r2SCAN run on AlInPd2 [No. 123] finished: smallest unscreened plasma frequency for any polarisation direction = 6.74 eV, ωp (maximum over directions) = 7.73 eV, plasma frequency along the a axis = 7.73 eV, ωp (E ∥ b) = 7.73 eV, plasma frequency ωp along c = 6.74 eV, root mean square Fermi velocity = 10.59 10⁵ m/s
r2SCAN run on GaAmTeO6 [P-31c] finished: main component Vzz of the EFG tensor at Ga = 1.75 ×10²¹ V/m², electric field gradient asymmetry η at the gallium nucleus = 0.19, Ga quadrupolar coupling constant CQ (absolute value) = 7.25 MHz, position of the highest-frequency peak in the gallium NQR spectrum = 3.65 MHz, main component Vzz of the EFG tensor at Te = 2.16 ×10²¹ V/m², electric field gradient asymmetry η at the tellurium nucleus = 0.21
r2SCAN run on Sc4Ru3In [P4/mmm], (210) surface finished: E_surf = 1.74 J m⁻²
r2SCAN run on Mn4RhZr5 [No. 123] finished: average Bader volume per Zr atom = 16.7 Å^3, average Bader volume per Mn atom = 20.2 Å^3, average Bader volume per Rh atom = 22.1 Å^3
r2SCAN run on AmCaO8V2 [No. 119] finished: density of states effective mass for electrons = 18 m0, effective conduction band density of states (300 K) = 1.9e+21 cm^-3, energy offset of the next same-spin conduction band = 0.00 eV, ΔE from CBM to opposite-spin CBM = 1.95 eV, mh = 5.5 m0, valence-band density-of-states effective mass = 4.6 m0
r2SCAN run on Ag4Si2Sr [No. 65] finished: partial DOS of Sr 4d states at EF per eV and Sr atom = 0.39, partial DOS of Ag 4d states at EF per eV and Ag atom = 0.057, partial DOS of Si 3p states at EF per eV and Si atom = 0.45
HSE06 run on InO9P3 [No. 9] finished: computed min. direct gap = 6.64 eV, crystallographic density Dx = 3.30 g cm⁻³, formation energy with respect to competing phases = -77 meV/atom; vs experimental value: density 3.41 g/cm³ (monoclinic, experimental density)
r2SCAN run on Ba2MgO6Rh [No. 225] finished: shear modulus = 78.3 GPa, elastic modulus = 196 GPa, lateral contraction ratio ν = 0.25, crystallographic density Dx = 6.31 g cm⁻³, inverse volume compressibility = 130 GPa, Ranganathan–Ostoja-Starzewski anisotropy index = 0.11
r2SCAN run on Ag4Al2La [No. 139] finished: bulk resistivity times mean free path along the axis where the product is largest = 16.3 ×10⁻¹⁶ Ω m²
r2SCAN+U run on Ge2MnO6 [No. 136], T = 600 K finished: cubic-to-harmonic force ratio in percent at classical thermal displacements = 16, Γ_4ph as a percentage of Γ_total for heat-carrying phonons = 6, 100 × κC/(κP + κC) = 5
r2SCAN run on AgAs4GaGe2 [No. 82] finished: shear modulus = 35 GPa, elastic modulus = 90 GPa
r2SCAN run on AlBi2Ti8 [No. 12] finished: Fermi-level density of states g(EF) in the presence of SOC = 0.52 per eV per atom
r2SCAN+rVV10 run on KYTe2 [R-3m] finished: density of states effective mass for electrons = 1.4 m0, effective conduction band density of states (300 K) = 4.1e+19 cm^-3, energy of the next conduction band above the lowest one = 1.85 eV, mh = 0.53 m0, valence-band density-of-states effective mass = 1.0 m0, valence-band effective DOS at 300 K = 2.7e+19 cm^-3
r2SCAN+rVV10 run on Ba5SnBi2 [Pnma] finished: shear modulus = 14.0 GPa, elastic modulus = 34.7 GPa, lateral contraction ratio ν = 0.24, crystallographic density Dx = 5.79 g cm⁻³, inverse volume compressibility = 21.5 GPa, Ranganathan–Ostoja-Starzewski anisotropy index = 0.50
r2SCAN run on Ag4CaPd [No. 216], (111) biaxial strain, ε = -1% finished: frequency of the lowest Γ-point optical mode (negative values denote imaginary frequencies) = 31.46 cm^-1
r2SCAN+rVV10 run on tetragonal AgGaSe2(101)/cubic RuSe2(100) junction finished: work of interfacial separation = 0.64 J m⁻², minimum atom–atom distance between film and substrate = 2.47 Å, interfacial dipole energy = 0.47 eV
r2SCAN run on MgPdPt [No. 6] finished: bare plasma frequency ωpl = 5.51 eV, rms band velocity at the Fermi level = 6.83 ×10⁵ m/s, figure of merit ρ0λ = 11.5 ×10⁻¹⁶ Ω m², smallest principal plasma frequency = 4.51 eV, highest plasma frequency ωp in any direction = 6.59 eV, ρ × λ (best axis) = 7.89 ×10⁻¹⁶ Ω m²
GW (G0W0 from PBEsol) run on BrClCsNaO8 [No. 160] finished: computed bandgap energy = 7.51 eV
r2SCAN run on Al10Cr2Mg [No. 63] finished: magnon bandwidth = 338 meV
rVV10 run on Sn4PtS9Se [Cm] finished: enthalpy of formation = -0.49 eV atom⁻¹
HSE06 + SOC run on cubic CdCl3Cs, free holes finished: maximum power factor divided by relaxation time at 300 K = 28 ×10¹⁰ W/(m K² s), maximum power factor divided by relaxation time at 600 K = 48 ×10¹⁰ W/(m K² s), maximum power factor divided by relaxation time at 900 K = 65 ×10¹⁰ W/(m K² s)
r2SCAN run on beta-GeTa3 finished: average vacancy-set energy = 2.45 eV
r2SCAN run on Al3CoSc3Sn2 [No. 189] finished: ε″ (interband, 3 eV) = 20, ε″ (interband, 5 eV) = 9.8
r2SCAN+rVV10 run on Mo3Te3Tl [No. 176] finished: absorption cross section per unit volume of a small sphere in water from 400 to 700 nm = 6.9 μm²/μm³, absorption cross section per unit volume of a small sphere in water from 700 to 1350 nm = 1.3 μm²/μm³
r2SCAN run on Hf6InMg [No. 123] finished: average net Bader charge per Mg atom = 1.48 e, average net Bader charge per Hf atom = -0.03 e, average net Bader charge per In atom = -1.29 e
r2SCAN run on CaInGaF6 [P312] finished: K/G = 3.77, longitudinal speed of sound = 3.53 km/s, vt = 1.56 km/s, average acoustic velocity = 1.76 km/s, Debye temperature TD = 203 K, amorphous limit of the lattice thermal conductivity = 0.55 W/mK
r2SCAN run on TaRuSb [F-43m] finished: stiffness matrix element C11 = 293 GPa, stiffness matrix element C12 = 141 GPa, stiffness matrix element C44 = 79.0 GPa
r2SCAN run on CdGeN2 [Pna21], (010) surface, ending in N over CdGe finished: E_surf = 1.62 J m⁻²
r2SCAN run on ZrPtIn [F-43m], neutral In vacancy, 24-atom cell finished: average outward breathing displacement of the defect's nearest neighbours = 0.025 Å, max. displacement of host atoms = 0.034 Å
r2SCAN run on SrHfN2 [P4/nmm], at 300 K finished: phonon frequency below which 50% of the heat is carried for a grain size of 100 nm = 101 cm^-1, phonon frequency below which 90% of the heat is carried for a grain size of 100 nm = 466 cm^-1
r2SCAN run on FeSn4 [No. 139] finished: bare plasma frequency ωpl = 5.78 eV, rms band velocity at the Fermi level = 9.47 ×10⁵ m/s, figure of merit ρ0λ = 15.0 ×10⁻¹⁶ Ω m², smallest principal plasma frequency = 4.77 eV, highest plasma frequency ωp in any direction = 6.22 eV, ρ × λ (best axis) = 12.7 ×10⁻¹⁶ Ω m²
r2SCAN+rVV10 with HSE06 band edges run on P-3m1 MgBr2(0001) on P-4m2 AlGaAs2(112) [zincblende (110)] finished: valence band offset ΔEv (positive if lower in the substrate) = -2.47 eV, conduction band offset ΔEc (positive if lower in the substrate) = 1.24 eV